First-principles data

r2SCAN+rVV10 run on C28H18Eu2N4O16S2 [P-1] finished: elastic constant (C11) = 62.4 GPa, elastic constant (C12) = 32.2 GPa, elastic constant (C13) = 20.0 GPa, elastic constant (C22) = 82.3 GPa, elastic constant (C23) = 11.7 GPa, elastic constant (C33) = 36.0 GPa
SevenNet-0 (machine-learned potential) run on Mo10CuRhAl4 [I-42m] finished: energy of formation = -0.22 eV/atom
r2SCAN shifted to the HSE06 gap run on Li2RuTeO6 [Pnn2] finished: refractive index at 589 nm (along a) = 2.11, refractive index at 589 nm (along b) = 3.06, refractive index at 589 nm (along c) = 2.63
r2SCAN+rVV10 with HSE06 band edges run on P42/mnm GeO2(101) on R-3m Bi2Te3(0001) finished: valence offset (film less substrate) = -3.07 eV
r2SCAN + spin-orbit coupling run on CaRh2B2 [Fddd], free holes (remark: The undoped crystal's own electrons and holes change the coefficient by 10 μV/K or more up to 10²¹ per cm³ at 300 K, up to 10²¹ at 600 K and up to 10²¹ at 900 K, and the second set's often at heavier doping and lower temperature too. Those values hang on the overlap, and on giving electrons and holes the same relaxation time. r2SCAN can close a real gap. HSE06 gives these bands no gap) finished: Seebeck coefficient at 600 K (doping 1e+18 per cm³) = 13 μV/K, Seebeck coefficient at 600 K (doping 1e+19 per cm³) = 14 μV/K, Seebeck coefficient at 600 K (doping 1e+20 per cm³) = 15 μV/K, Seebeck coefficient at 600 K (doping 1e+21 per cm³) = 23 μV/K
GGA-PBEsol run on ScNbP(001) slab [Pnma], thickness t = 12.3 Å finished: mean distance to the nearest neighbour = 2.560 Å, distance between the film's outermost nuclei = 10.64 Å, shortest distance between two atoms = 2.471 Å
r²SCAN run on Cu3Zn2 [R-3m] finished: resistivity times mean free path along worst axis = 7.95 ×10⁻¹⁶ Ω m²
r²SCAN run on Rb3PaGe2O8 [P-3m1] finished: energy above hull = 24 meV/atom, cohesive energy = 5.19 eV/atom, density = 5.00 g/cm³, formation energy with spin-orbit coupling = -2.410 eV/atom
SevenNet-l3i5 (machine-learned potential) run on YZrSbO6 [P312] finished: energy of formation = -2.64 eV/atom
r²SCAN run on CaCu6O8 [Fm-3m] finished: mean spins with what they induce (Cu) = 0.53 μB
r2SCAN+U run on Cr2PaMoO8 [C2] finished: volume = 10.8 Å³/atom
r2SCAN+rVV10 run on C7H7CoNO6 [C2/c] finished: net moment = 0.00 μB/atom